First-principles data

Within SevenNet-l3i5+D3(BJ) (machine-learned potential), O6Si2Sn (space group C222) is found to have a cell volume of 292.7 Å³ and a number of atoms in the cell of 18.
Within hybrid DFT (HSE06), CdZn4Te5 (space group I-4) is found to have a unit cell volume of 603.4 Å³, a number of formula units Z of 2 and a volume per atom of 30.17 Å³.
N4Zr5 (space group I4/m) was studied in DFT (r2SCAN), where its unit cell volume equals 242.4 Å³, its number of formula units Z equals 2 and its volume per atom equals 13.47 Å³.
hcp elemental magnesium was studied in DFT (PBE), where its cell volume V (2 atoms) equals 45.77 Å³ and its volume per atom equals 22.89 Å³.